First-principles data

Q: What does PBEsol give for As3BiCd6 in R-3m?
A: The volume of the unit cell (hexagonal axes) is 774.5 Å³, the number of formula units Z is 3 and the volume per atom is 25.82 Å³.

Q: What does GFN1-xTB (tight binding) give for carborundum (SiC) in P3m1 (remark: doubtful: it relaxed to a cell whose proportions differ from the given one's by over 8%)?
A: The unit cell volume (6 atoms) is 71.38 Å³.

Q: What does r2SCAN give for IrMn2Ni in Pmmm?
A: The unit cell volume (Z = 1) is 51.32 Å³.

Q: What does HSE06 give for FNdTe in P4/nmm?
A: The volume of the unit cell (6 atoms) is 133.7 Å³.